HSE run on MnCoCd2 (P4/mmm) (remark: doubtful; without LO-TO splitting) finished: highest Γ-point phonon frequency = 198 cm-1
r²SCAN run on Al2S3 (aluminum sulfide) (Cc) (remark: without LO-TO splitting) finished: highest Γ-point phonon frequency = 504 cm-1
PET-OMat-S+D3(BJ) (machine-learned potential) run on MoSTe (Cm), -3% uniaxial strain parallel to [010] (remark: without LO-TO splitting) finished: highest Γ-point phonon frequency = 423 cm-1
PET-OMat-S+D3(BJ) (machine-learned potential) run on HfZrS3Se (Pm), +1% uniaxial strain along [001] (remark: without LO-TO splitting) finished: highest Γ-point phonon frequency = 317 cm-1
r²SCAN run on Tm2CaO4 (Pnma) (remark: without LO-TO splitting) finished: highest Γ-point phonon frequency = 667 cm-1
r²SCAN run on Rb2AuI (Cmcm) (remark: without LO-TO splitting) finished: highest Γ-point phonon frequency = 100 cm-1
r²SCAN run on GaSrTeO5 (C2/c) (remark: has imaginary modes; without LO-TO splitting) finished: highest Γ-point phonon frequency = 703 cm-1
GGA-PBEsol run on AgKH2 (R3m) (remark: without LO-TO splitting) finished: highest Γ-point phonon frequency = 1033 cm-1
r²SCAN run on In2CuAuS4 (I-4) (remark: without LO-TO splitting) finished: highest Γ-point phonon frequency = 320 cm-1
r²SCAN run on η2-CuAl (C2/m) (remark: without LO-TO splitting) finished: highest Γ-point phonon frequency = 397 cm-1
HSE12 run on inverse Heusler Mn2FeAl (F-43m) (remark: doubtful; without LO-TO splitting) finished: highest Γ-point phonon frequency = 275 cm-1
GGA-PBEsol run on AlGa2NiIr2Ti3 (Amm2) (remark: without LO-TO splitting) finished: highest Γ-point phonon frequency = 360 cm-1